Calculated properties

Cd1 Hg1 Te2 (space group R3m), carbon interstitial defect
functional: r²SCAN+rVV10
lattice volume expansion due to a single carbon interstitial: -1.3 Å³
net cell magnetic moment change ΔM for one added C atom: 0.00 μ_B